According to r²SCAN, Ba2RhTaO6 in No. 194 has a splitting of the top two valence bands of 0.00 eV.

According to HSE, ordered Sc2Se2.5S0.5 in No. 12 has a formation energy of -1.88 eV per atom.

According to r²SCAN, LiAlB2O5 in No. 15 has a Fröhlich polaron constant α of conduction electrons of 2.12, an electron polaron binding energy of 194 meV, an electron effective mass including polaronic renormalisation of 0.89 m_0, a hole Fröhlich parameter α_h of 7.54 and a mean polar LO phonon energy of 89 meV.

At the r²SCAN level, the (100) LaCuMgS3 surface in No. 11 (terminated by S over Mg) shows an outward shift δz of outer S atoms with respect to mid-slab of -0.05 Å.

According to r²SCAN, NiCu3Ga in No. 63 has a magnitude of C_Q(Ga) of 5.23 MHz and a highest pure quadrupole resonance frequency of gallium of 2.72 MHz.

According to r2SCAN+rVV10 shifted to the HSE06 gap, ordered CdSe0.25S0.75 in No. 31 has a theoretical onset–gap separation (E_onset − E_gap) of 0.04 eV, a photon energy at which the direct absorption coefficient reaches 10 μm⁻¹ of 3.39 eV, an α_dir(589 nm) of 1.5 per μm and a theoretical maximum power conversion efficiency of a 0.5 μm thick solar cell from direct absorption of 20.6 %.

According to r2SCAN with independent particles and HSE06's gap, where absorption reaches 1 per μm, Cd2TaNbO6 in P3 (remark: by direct transitions alone, 0.27 eV above the indirect gap) has an optical absorption edge taken at α = 1 μm⁻¹ of 3.21 eV.

At the r²SCAN level, Gd3ZrO in No. 221 shows a formation energy of -1.12 eV per atom.

At the r2SCAN+U level, Ta2MoO6 in P42/mnm shows a V_zz at the Ta nucleus of 5.82 ×10²¹ V/m², an asymmetry parameter of the electric field gradient at Ta of 0.51, a magnitude of C_Q(Ta) of 446 MHz, a highest pure quadrupole resonance frequency of tantalum of 93.0 MHz, a V_zz at the Mo nucleus of 8.83 ×10²¹ V/m² and an asymmetry parameter of the electric field gradient at Mo of 0.14.

At the HSE level, Cu vacancy in Cu3SbSe3 in Pnma (site 4c at 0.21 0.25 0.05) shows an acceptor ionization energy (0/1-) of 0.03 eV and a (0/1-) defect level below the bottom of the conduction band of 1.29 eV.

At the r2SCAN+SOC level, HfNb3V2N6 in No. 156 shows a density of states within about 0.4 eV of the Fermi energy of 0.306 states/eV per atom.

At the PET-MAD-S 1.6 (machine-learned potential) level, MoNb4N5 in No. 187 shows a single-crystal elastic constant C44 of 167.8 GPa, a Poisson's ratio (Voigt–Reuss–Hill average) of 0.220, a polycrystalline P-wave velocity of 7.671 km s⁻¹, a v_t (polycrystal) of 4.595 km s⁻¹ and a Debye temperature from elastic wave velocities of 685.7 K.